DFT results

Within r2SCAN+rVV10, P6/mmm ScB2(11-20) on I41/a SrMoO4(001) is found to have a shortest interatomic distance across the interface of 1.48 Å and an interface dipole of 0.43 eV.

Within PBEsol, the (11-20) surface of IrCo3Ni (R3m) (3.8 Å film) is found to have a vacuum work function of 4.63 eV.